First-principles data

crystal, symmetry, functional, result
HfZrSi2C4, P3m1, r2SCAN-L, unit cell volume 106.0 Å³; number of atoms in the cell 8
YB, "R-3m, No. 166", DFT-r2SCAN, "volume of the unit cell (hexagonal axes, 12 atoms) 207.0 Å³"
Al2SnSe, "I-42d, No. 122", PET-MAD-S 1.6 (machine-learned potential), cell volume 427.5 Å³; number of atoms in the cell 16
Rb2ZrWCl6, "P-3m1, No. 164", optB88-vdW, volume of the unit cell 256.2 Å³; number of atoms in the cell 10; volume per atom 25.62 Å³
Ta4GaC3, P63/mmc, DFT-r2SCAN, conventional cell volume (16 atoms) 202.9 Å³
Mg2ZnSn3O6, "Cm, No. 8", MACE-MPA-0 (machine-learned potential), unit cell volume 411.3 Å³; number of formula units Z 2; volume per atom 17.14 Å³
HfZrVN3, "Imm2, No. 44", MACE-MPA-0 (machine-learned potential), volume of the conventional unit cell (Z = 2) 134.4 Å³; volume per atom 11.20 Å³
Ag16AuSn7Te8S16, "Cm, No. 8", r2SCAN+rVV10, volume of the conventional unit cell 2528 Å³; number of atoms in the cell 96; volume per atom 26.33 Å³
MgMoO4·H2O, "P-1, No. 2", DFT-r2SCAN, unit cell volume 211.9 Å³; number of atoms in the cell 18; volume per atom 11.77 Å³
NbN (niobium nitride), "I41md, No. 109", PET-OMAD-S (machine-learned potential), unit cell volume 85.43 Å³; number of atoms in the cell 8; volume per atom 10.68 Å³
Re3S4Te2, "P3m1, No. 156", r2SCAN+D3(BJ), volume of the unit cell (9 atoms) 186.8 Å³; volume per atom 20.75 Å³
Mg2HgS2Se, "Cm, No. 8", DFT-PBE, unit-cell volume (Z = 2) 305.7 Å³